DFT results

formula & symmetry & functional & result \\
\hline
tetragonal ScTiFe2 & P4/mmm, no. 123 & r2SCAN meta-GGA & ε_2 at 3 eV excluding the intraband (Drude) term 14; ε_2 at 5 eV excluding the intraband (Drude) term 8.5 \\
CuInGa & P42/mmc & r2SCAN meta-GGA & ε_2 at 3 eV excluding the intraband (Drude) term 8.0; ε_2 at 5 eV excluding the intraband (Drude) term 4.9 \\
cubic CaPdZn4 & F-43m, no. 216 & r2SCAN meta-GGA & ε_2 at 0.5 eV excluding the intraband (Drude) term 0.00; ε_2 at 0.75 eV excluding the intraband (Drude) term 0.01; ε_2 at 1 eV excluding the intraband (Drude) term 8.2; ε_2 at 1.25 eV excluding the intraband (Drude) term 58; ε_2 at 1.5 eV excluding the intraband (Drude) term 62; ε_2 at 2 eV excluding the intraband (Drude) term 37 \\
orthorhombic Sr2Pd2GaAl & Ibam, no. 72 & r2SCAN meta-GGA & ε_2 at 0.5 eV excluding the intraband (Drude) term 57; ε_2 at 0.75 eV excluding the intraband (Drude) term 46; ε_2 at 1 eV excluding the intraband (Drude) term 17; ε_2 at 1.25 eV excluding the intraband (Drude) term 12; ε_2 at 1.5 eV excluding the intraband (Drude) term 13; ε_2 at 2 eV excluding the intraband (Drude) term 14 \\
orthorhombic ScRuGe & Pnma, no. 62 & r2SCAN meta-GGA & ε_2 at 0.5 eV excluding the intraband (Drude) term 38; ε_2 at 0.75 eV excluding the intraband (Drude) term 24; ε_2 at 1 eV excluding the intraband (Drude) term 25; ε_2 at 1.25 eV excluding the intraband (Drude) term 25; ε_2 at 1.5 eV excluding the intraband (Drude) term 23; ε_2 at 2 eV excluding the intraband (Drude) term 19 \\
monoclinic Y6Rh2AsTe3 & C2/m, no. 12 & r²SCAN+rVV10 & ε_2 at 0.5 eV excluding the intraband (Drude) term 34; ε_2 at 0.75 eV excluding the intraband (Drude) term 19; ε_2 at 1 eV excluding the intraband (Drude) term 10; ε_2 at 1.25 eV excluding the intraband (Drude) term 3.8; ε_2 at 1.5 eV excluding the intraband (Drude) term 1.5; ε_2 at 2 eV excluding the intraband (Drude) term 9.1 \\
orthorhombic BaBiP & Cmcm, no. 63 & r²SCAN+rVV10 & ε_2 at 3 eV excluding the intraband (Drude) term 5.4; ε_2 at 5 eV excluding the intraband (Drude) term 6.4 \\
orthorhombic Sr2InN & Cmcm, no. 63 & r²SCAN+rVV10 & ε_2 at 3 eV excluding the intraband (Drude) term 8.7; ε_2 at 5 eV excluding the intraband (Drude) term 3.3 \\
orthorhombic Sc2Pd4Al3 & Cmce, no. 64 & r2SCAN meta-GGA & ε_2 at 3 eV excluding the intraband (Drude) term 10; ε_2 at 5 eV excluding the intraband (Drude) term 7.7 \\
SrPd4Zn8 & I4/mmm & r2SCAN meta-GGA & ε_2 at 0.5 eV excluding the intraband (Drude) term 82; ε_2 at 0.75 eV excluding the intraband (Drude) term 42; ε_2 at 1 eV excluding the intraband (Drude) term 28; ε_2 at 1.25 eV excluding the intraband (Drude) term 20; ε_2 at 1.5 eV excluding the intraband (Drude) term 12; ε_2 at 2 eV excluding the intraband (Drude) term 8.5 \\
monoclinic Pd8Pt2In & C2/m, no. 12 & r2SCAN meta-GGA & ε_2 at 0.5 eV excluding the intraband (Drude) term 144; ε_2 at 0.75 eV excluding the intraband (Drude) term 81; ε_2 at 1 eV excluding the intraband (Drude) term 55; ε_2 at 1.25 eV excluding the intraband (Drude) term 39; ε_2 at 1.5 eV excluding the intraband (Drude) term 29; ε_2 at 2 eV excluding the intraband (Drude) term 18 \\
tetragonal EuPd2Si2 & I4/mmm, no. 139 & r2SCAN meta-GGA & ε_2 at 0.5 eV excluding the intraband (Drude) term 79; ε_2 at 0.75 eV excluding the intraband (Drude) term 53; ε_2 at 1 eV excluding the intraband (Drude) term 37; ε_2 at 1.25 eV excluding the intraband (Drude) term 20; ε_2 at 1.5 eV excluding the intraband (Drude) term 14; ε_2 at 2 eV excluding the intraband (Drude) term 8.0 \\
Pr2Ru3Ge5 & Ibam & r2SCAN meta-GGA & ε_2 at 3 eV excluding the intraband (Drude) term 14; ε_2 at 5 eV excluding the intraband (Drude) term 11 \\
CoGaAl & Pnma & r2SCAN meta-GGA & ε_2 at 3 eV excluding the intraband (Drude) term 12; ε_2 at 5 eV excluding the intraband (Drude) term 12 \\
monoclinic Ba5Ag2N2 & C2/m, no. 12 & r²SCAN+rVV10 & ε_2 at 0.5 eV excluding the intraband (Drude) term 21; ε_2 at 0.75 eV excluding the intraband (Drude) term 17; ε_2 at 1 eV excluding the intraband (Drude) term 9.2; ε_2 at 1.25 eV excluding the intraband (Drude) term 8.0; ε_2 at 1.5 eV excluding the intraband (Drude) term 11; ε_2 at 2 eV excluding the intraband (Drude) term 9.7 \\
tetragonal Co5Zn2GaB2 & P4/mbm, no. 127 & r2SCAN meta-GGA & ε_2 at 0.5 eV excluding the intraband (Drude) term 55; ε_2 at 0.75 eV excluding the intraband (Drude) term 36; ε_2 at 1 eV excluding the intraband (Drude) term 25; ε_2 at 1.25 eV excluding the intraband (Drude) term 22; ε_2 at 1.5 eV excluding the intraband (Drude) term 25; ε_2 at 2 eV excluding the intraband (Drude) term 18 \\
hexagonal Mg4Ir2SnGe & P-6m2, no. 187 & r2SCAN meta-GGA & ε_2 at 3 eV excluding the intraband (Drude) term 7.8; ε_2 at 5 eV excluding the intraband (Drude) term 8.8 \\
omega-Fe & P6/mmm & r2SCAN meta-GGA & ε_2 at 0.5 eV excluding the intraband (Drude) term 29; ε_2 at 0.75 eV excluding the intraband (Drude) term 30; ε_2 at 1 eV excluding the intraband (Drude) term 17; ε_2 at 1.25 eV excluding the intraband (Drude) term 15; ε_2 at 1.5 eV excluding the intraband (Drude) term 15; ε_2 at 2 eV excluding the intraband (Drude) term 21 \\
Ba2MgPt4Sb3 & P-4m2 & r2SCAN meta-GGA & ε_2 at 3 eV excluding the intraband (Drude) term 9.3; ε_2 at 5 eV excluding the intraband (Drude) term 6.3 \\
Sm2Pd2Pb & P4/mbm & r2SCAN meta-GGA & ε_2 at 0.5 eV excluding the intraband (Drude) term 62; ε_2 at 0.75 eV excluding the intraband (Drude) term 45; ε_2 at 1 eV excluding the intraband (Drude) term 33; ε_2 at 1.25 eV excluding the intraband (Drude) term 21; ε_2 at 1.5 eV excluding the intraband (Drude) term 20; ε_2 at 2 eV excluding the intraband (Drude) term 16 \\
Mg6PtAu5 & Immm & r2SCAN meta-GGA & ε_2 at 3 eV excluding the intraband (Drude) term 3.5; ε_2 at 5 eV excluding the intraband (Drude) term 2.3 \\
orthorhombic Mo2NiRh & Pmmn, no. 59 & r2SCAN meta-GGA & ε_2 at 0.5 eV excluding the intraband (Drude) term 118; ε_2 at 0.75 eV excluding the intraband (Drude) term 69; ε_2 at 1 eV excluding the intraband (Drude) term 56; ε_2 at 1.25 eV excluding the intraband (Drude) term 43; ε_2 at 1.5 eV excluding the intraband (Drude) term 40; ε_2 at 2 eV excluding the intraband (Drude) term 34 \\
tetragonal HfPSe & P4/nmm, no. 129 & r²SCAN+rVV10 & ε_2 at 3 eV excluding the intraband (Drude) term 9.5; ε_2 at 5 eV excluding the intraband (Drude) term 10 \\
ZnBi & P63/mmc & r²SCAN+rVV10 & ε_2 at 0.5 eV excluding the intraband (Drude) term 82; ε_2 at 0.75 eV excluding the intraband (Drude) term 25; ε_2 at 1 eV excluding the intraband (Drude) term 14; ε_2 at 1.25 eV excluding the intraband (Drude) term 24; ε_2 at 1.5 eV excluding the intraband (Drude) term 28; ε_2 at 2 eV excluding the intraband (Drude) term 20 \\
cubic ZrNiRhAl & F-43m, no. 216 & r2SCAN meta-GGA & ε_2 at 0.5 eV excluding the intraband (Drude) term 141; ε_2 at 0.75 eV excluding the intraband (Drude) term 69; ε_2 at 1 eV excluding the intraband (Drude) term 45; ε_2 at 1.25 eV excluding the intraband (Drude) term 18; ε_2 at 1.5 eV excluding the intraband (Drude) term 14; ε_2 at 2 eV excluding the intraband (Drude) term 13 \\
Sc4GeC2Bi & P-6m2 & r2SCAN meta-GGA & ε_2 at 0.5 eV excluding the intraband (Drude) term 16; ε_2 at 0.75 eV excluding the intraband (Drude) term 13; ε_2 at 1 eV excluding the intraband (Drude) term 11; ε_2 at 1.25 eV excluding the intraband (Drude) term 17; ε_2 at 1.5 eV excluding the intraband (Drude) term 22; ε_2 at 2 eV excluding the intraband (Drude) term 16 \\
rhombohedral Co2AuSi4 & R-3m, no. 166 & r2SCAN meta-GGA & ε_2 at 3 eV excluding the intraband (Drude) term 11; ε_2 at 5 eV excluding the intraband (Drude) term 12 \\
rhombohedral Mg3Pd3In & R-3m, no. 166 & r2SCAN meta-GGA & ε_2 at 0.5 eV excluding the intraband (Drude) term 81; ε_2 at 0.75 eV excluding the intraband (Drude) term 57; ε_2 at 1 eV excluding the intraband (Drude) term 47; ε_2 at 1.25 eV excluding the intraband (Drude) term 25; ε_2 at 1.5 eV excluding the intraband (Drude) term 14; ε_2 at 2 eV excluding the intraband (Drude) term 5.6 \\
cubic Nb6IrSn & Pm-3, no. 200 & r2SCAN meta-GGA & ε_2 at 0.5 eV excluding the intraband (Drude) term 119; ε_2 at 0.75 eV excluding the intraband (Drude) term 53; ε_2 at 1 eV excluding the intraband (Drude) term 47; ε_2 at 1.25 eV excluding the intraband (Drude) term 63; ε_2 at 1.5 eV excluding the intraband (Drude) term 53; ε_2 at 2 eV excluding the intraband (Drude) term 32 \\
monoclinic Sr2AgSi & P21/m, no. 11 & r2SCAN meta-GGA & ε_2 at 0.5 eV excluding the intraband (Drude) term 6.8; ε_2 at 0.75 eV excluding the intraband (Drude) term 9.0; ε_2 at 1 eV excluding the intraband (Drude) term 17; ε_2 at 1.25 eV excluding the intraband (Drude) term 16; ε_2 at 1.5 eV excluding the intraband (Drude) term 20; ε_2 at 2 eV excluding the intraband (Drude) term 12 \\
tetragonal Ti2PtIn & P4/mmm, no. 123 & r2SCAN meta-GGA & ε_2 at 0.5 eV excluding the intraband (Drude) term 71; ε_2 at 0.75 eV excluding the intraband (Drude) term 40; ε_2 at 1 eV excluding the intraband (Drude) term 26; ε_2 at 1.25 eV excluding the intraband (Drude) term 23; ε_2 at 1.5 eV excluding the intraband (Drude) term 20; ε_2 at 2 eV excluding the intraband (Drude) term 16 \\
tetragonal NiRu4Ir5 & P4/mmm, no. 123 & r2SCAN meta-GGA & ε_2 at 3 eV excluding the intraband (Drude) term 21; ε_2 at 5 eV excluding the intraband (Drude) term 5.9 \\